## HfZrCuAuSn4 in Pmm2
DFT (r2SCAN) results
mean atomic volume: 20.6 Å^3/atom